Calculated properties

- AgNO3 (R-3c): DFT-r2SCAN volume of the unit cell (hexagonal axes, Z = 6) 389.9 Å³, volume per atom 13.00 Å³
- Rb4Ag3Cl10 (I4/mmm): r2SCAN+rVV10 volume of the unit cell (34 atoms) 919.7 Å³, volume per atom 27.05 Å³